Computed values

BaPdP2O8 (No. 12), native Pd interstitial (Pd_i), in equilibrium with the host's decomposition products by r²SCAN with HSE06 band edges (remark: further charges may be stable) -> formation energy with Fermi level at valence band top (charge +2) 0.16 eV, formation energy with Fermi level at valence band top (charge +1) 1.40 eV, formation energy with Fermi level at valence band top (charge 0) 3.62 eV
Ru4MnTa3 (No. 47) by DFT (PBEsol) -> current weighted mean free path at 300 K 5.0 nm, size of the currents spin polarisation 0.0 %
beta-BaZrP2O8, O vacancy (VO), Wyckoff position 2d (1/3, 2/3, 0.05) by r²SCAN with HSE06 band edges (remark: further charges may be stable; The perfect crystal gains by a distortion that a defect or a carrier set off in another calculation, so it is probably unstable at 0 K, and these numbers are for the undistorted form) -> transition level above valence band (+2/+1) 2.21 eV, transition level below conduction band (+2/+1) 3.47 eV, transition level above valence band (+1/0) 2.79 eV, transition level below conduction band (+1/0) 2.89 eV
W5TaTi2 (No. 131) by PET-MAD-S 1.6 (machine-learned potential) -> elastic constant C44 74.03 GPa, Poisson's ratio (Hill average) 0.354, longitudinal speed of sound in a polycrystal 4.372 km/s, transverse speed of sound in a polycrystal 2.076 km/s, elastic Debye temperature 274.6 K
Pt2KS3 (No. 166), H interstitial defect (H_i) by r²SCAN with HSE06 band edges -> transition level above valence band (+1/0) 1.02 eV, transition level below conduction band (+1/0) 1.10 eV, transition level above valence band (0/-1) 1.60 eV, transition level below conduction band (0/-1) 0.51 eV
LaCaBaSbO6 (No. 2) by HSE06 hybrid DFT -> electronic permittivity 3.72, refractive index 1.93, birefringence 0.026, reflectance below the gap 0.101, electronic polarisability 17.3 Å³ per formula unit
CuBSe2 (No. 33), Se vacancy (VSe), site at 0.11 0.14 0.61, multiplicity 4, Wyckoff letter a by DD-RSH-CAM (remark: further charges may be stable) -> transition level above valence band (+2/+1) 0.81 eV, transition level below conduction band (+2/+1) 2.07 eV, transition level above valence band (+1/0) 0.83 eV, transition level below conduction band (+1/0) 2.05 eV, transition level above valence band (0/-1) 1.35 eV, transition level below conduction band (0/-1) 1.52 eV
aluminum orthoarsenate (AlAsO4) (No. 4) by MACE-MPA-0 (machine-learned potential) -> formation energy -2.15 eV/atom [expt.: AlAsO4 (P3121): formation enthalpy = -1431.1 kJ/mol, or -2.4721 eV/atom (298.15 K)]
ZrMnPt2 (I-4m2), spins parallel by DFT (PBEsol) -> lattice constant a 3.910 Å, lattice constant c 8.253 Å, density 14.12 g/cm³, mean distance to the nearest neighbour 2.765 Å
Cu4SrSi (No. 65) by r2SCAN meta-GGA -> absorption of a small sphere in water (400 to 700 nm) 28 μm²/μm³, absorption of a small sphere in water (700 to 1350 nm) 4.2 μm²/μm³
stannite-type copper zinc silicon selenide by HSE06+SOC -> undoped Seebeck coefficient (a, 900 K) -535 μV/K, undoped Seebeck coefficient (c, 900 K) -526 μV/K
Mo3Se3I (No. 148) by HSE06 hybrid DFT -> sizes of the largest moments within atomic spheres (Mo) 0.17 μB
Al2Cu2NiPtTi2 (No. 115) by WC (remark: doubtful: the average over energy may be far from the value at the Fermi level itself, and can even change the other way) -> density of states within about 0.2 eV of the Fermi level 0.475 states/eV per atom
C5H4O2N4 (P-1) by r²SCAN+rVV10 -> elastic constant (C11) 72.7 GPa, elastic constant (C12) 7.1 GPa, elastic constant (C13) 16.9 GPa, elastic constant (C22) 24.6 GPa, elastic constant (C23) 10.9 GPa, elastic constant (C33) 69.9 GPa
Ga3Ru (No. 136), H interstitial defect (H_i), at the defect's most favorable μ limit by r²SCAN with HSE06 band edges -> formation energy with Fermi level in mid gap 1.08 eV
NiGa2SnO6 (R3), (11-20) surface, ending in O over O and O, from the bulk band edges by r²SCAN+U -> surface electron affinity 5.65 eV
BiYO4 (No. 88) by r²SCAN+SOC (remark: The undoped crystal's own electrons and holes change the coefficient by 10 μV/K or more up to 10¹⁸ per cm³ at 900 K, and the second set's often at heavier doping and lower temperature too. Those values hang on the gap, and on giving electrons and holes the same relaxation time. r2SCAN usually makes a gap too narrow. HSE06 gives these bands a gap of 2.52 eV) -> undoped Seebeck coefficient (900 K) -673 μV/K
C14H13NO2 (No. 2) by r²SCAN+rVV10 -> electron mass (along a) 1.5 m_e, electron mass (at 17° from the normal to the ac plane) 18 m_e, electron mass (at 18° from c) 44 m_e
Tl2La4O (No. 139) by MACE-MPA-0 (machine-learned potential) -> volume 29.8 Å³/atom
Zr2ScGe2 (No. 127) by r2SCAN meta-GGA -> absorption of a small sphere in water (400 to 700 nm) 14 μm²/μm³, absorption of a small sphere in water (700 to 1350 nm) 5.5 μm²/μm³
HfLiKF6 (No. 163) by r2SCAN meta-GGA (remark: without LO-TO splitting) -> highest zone-center phonon 589 cm-1
Al2Sn2S5 (Pna21) by r2SCAN meta-GGA -> largest Pockels coefficient 11.9 pm/V, largest n3r 235 pm/V, largest n3r over the permittivity along the field 10.7 pm/V
BiInCs2I6 (No. 148) by r2SCAN meta-GGA -> hole mass (harmonic mean over directions) 0.102 m_e
CaAl4S7 (Pmn21), Si on Al's site, site 4b at 0.12 0.65 0.22, in the growth that favours it most by r²SCAN with HSE06 band edges -> formation energy with Fermi level at valence band top (charge +1) -1.92 eV, formation energy with Fermi level at valence band top (charge 0) 1.68 eV, formation energy with Fermi level at valence band top (charge -1) 4.71 eV
MoHfO5 (No. 62) by r²SCAN+rVV10 -> density 4.46 g/cm³, energy above competing phases 71 meV/atom, cohesive energy 6.63 eV/atom
SnGaPtCa (No. 36) by r2SCAN meta-GGA -> resistivity times mean free path along worst axis 25.2 ×10⁻¹⁶ Ω m²
C7H10Al3FNO12P3 (No. 2), H vacancy (VH), 2i Wyckoff site with reduced coordinates (0.07, 0.42, 0.41) by r²SCAN+rVV10 with HSE06 band edges -> emission width at 300 K (hole capture at charge -1) 0.74 eV
Cs2Y2PaSe6 (C2/m) by r²SCAN+rVV10 -> sizes of spin moments (with spin-orbit coupling, Pa) 0.88 μB, net spin moment (with spin-orbit coupling) 0.93 μB per formula unit
PdRuAs (No. 216), 99Ru Mössbauer spectrum by r2SCAN meta-GGA -> isomer shift against Ru metal (Ru) -0.75 mm/s, quadrupole coupling (Ru) 0.00 mm/s
V2Zn (Fmmm) by r2SCAN meta-GGA -> wavelength (dip in reflectance) 440 nm, reflectance (dip in reflectance) 52 %
SrSi7P10 (P1), electrons by HSE06+SOC -> highest power factor over relaxation time (with a coefficient of at least 100 microvolt per K, 300 K) 7.9 ×10¹⁰ W/(m K² s)
Zn5Cu2Rh (No. 12) by HSE12 -> density of states within about 0.4 eV of the Fermi level 0.215 states/eV per atom